PET-MAD-S 1.6 (machine-learned potential) gives Y3CuAg2Mg3 (P-62m) a frequency of the lowest Γ-point optical mode (negative values denote imaginary frequencies) of 74.61 cm-1. r²SCAN predicts that Ag5Au3S4 (#1) has an effective electron mass along a direction 14° from [010] of 0.31 m_e, an effective mass of conduction electrons along a direction inclined 18° to the reciprocal lattice vector a* of 0.41 m_e and an electron effective mass at 14° from the normal to the ab plane of 0.80 m_e. GGA-PBEsol gives YTiB4 (#71) a longitudinal sound speed in the polycrystalline material of 9.848 km s⁻¹, a vt (polycrystal) of 6.411 km s⁻¹ and an elastic-constant Debye temperature TD of 967.9 K. r²SCAN predicts that KB5O7(OH)2 (#14) has a modulus of rigidity (G) of 16.7 GPa, an E-modulus of 43.4 GPa, a transverse contraction ratio of 0.30, a mass density of 2.13 g/cm3, a bulk modulus of 35.8 GPa and an elastic anisotropy (universal index) of 5.0. MACE-MPA-0 (machine-learned potential) predicts that HfPd3Zn2 (P4/mmm) has a stiffness matrix element C44 of 44.89 GPa and a Poisson's ratio (Hill) of 0.379. r²SCAN gives double perovskite Ba2CaTeO6 (temperature: 300 K) a third- to second-order force ratio F3/F2 in percent at classical thermal displacements of 14, a 4ph percentage of the scattering rate of heat-carrying modes of 31 and a percentage of lattice thermal conductivity from wave-like tunnelling of 6. r²SCAN+rVV10 gives RbLiYI5 (#15) a mean atomic volume of 42.2 Å^3/atom. r²SCAN gives Ti4Mn3Pt (Pmmm) a mass density of 8.27 g/cm3, an E_coh of 4.64 eV per atom and a DOS(EF) of 0.45 per eV per atom. r²SCAN+rVV10 predicts that Mg(BC4N4)2·6H2O (#2) has an electric field gradient (EFG) Vzz at magnesium nuclei of 0.27 ×10²¹ V/m², an electric field gradient asymmetry η at the magnesium nucleus of 0.52, an unsigned quadrupole coupling constant (QCC) of Mg of 1.28 MHz and a highest Mg NQR frequency of 0.365 MHz. r²SCAN+rVV10 predicts that NbSeS (P-3m1) has an electric field gradient (EFG) Vzz at sulfur nuclei of -2.35 ×10²¹ V/m², an electric field gradient asymmetry η at the sulfur nucleus of 0.00, an unsigned quadrupole coupling constant (QCC) of S of 3.95 MHz and a highest S NQR frequency of 1.98 MHz. r²SCAN gives tetragonal Mn3Ge (I4/mmm) a ρ × λ (worst axis) of 15.0 ×10⁻¹⁶ Ω m² and a spin polarisation of the current of -50 %. rVV10 gives perfluoronaphthalene (C10F8) (+2.4% axial strain in the [010] direction) a unit cell dimension a of 8.994 Å, a b-axis length of 6.196 Å, a lattice constant c of 8.586 Å, a mass density of 2.091 g/cm3, a mean NN distance of 1.358 Å and a shortest C–neighbor distance in the first coordination shell of 1.344 Å. GGA-PBEsol predicts that ZnGaNO (#26) has a mean atomic volume of 11.7 Å^3/atom. r²SCAN+rVV10 predicts that GaC4N2H4Cl3 (#15) has an ω_max of 3208 cm-1, a ⟨ωph⟩ of 884 cm-1, a first-moment Debye temperature of 1695 K, a width of the widest forbidden frequency range between phonon bands of 1551 cm-1, a ZPE of 164.4 meV/atom and a specific isochoric heat capacity cv at T = 298 K of 0.687 J/g·K. r²SCAN predicts that CoRh2Zn (#123) has a colour parameter L* of 83, an a* coordinate in CIELAB color space of 1, a b* of 0.00 and a CIELAB chroma of 1. r²SCAN with HSE06 band edges predicts that Zr_Al in yttrium aluminum garnet (Y3Al5O12) (16a site (0, 0, 0), most favorable growth conditions for the defect) (remark: further charges may be stable) has a ΔHf (EF = E_VBM + Eg/2) of -0.81 eV.